First-principles data

| compound | symmetry | method | remark | result |
|---|---|---|---|---|
| FeNb2 | I4/mmm | MS-B86bl | - | net magnetic moment 0.85 μB per formula unit |
| PuKCs2Cl6 | P21/c | r2SCAN+rVV10 | - | magnetic moment per formula unit 0.00 μB |
| SnGa3V | R-3m | DFT-r2SCAN | - | magnetic moment 0.00 μB per formula unit |
| CdHg4Se5 | I-4m2 | DFT-PBEsol | - | magnetic moment 0.00 μB per formula unit |
| VGa4O8 | C2/m | r2SCAN+U | - | magnetic moment per formula unit 1.00 μB |
| FeYSi | Pnma | DFT-PBEsol | the magnetic order is undecided | magnetic moment 0.00 μB/formula unit |
| Cs2Sc6S9 | P-31m | DFT-r2SCAN | - | magnetic moment 0.00 μB/formula unit |
| AgSi2SbAs2 | Cmc21 | HSE06+D3 | - | net magnetic moment 0.00 μB/formula unit |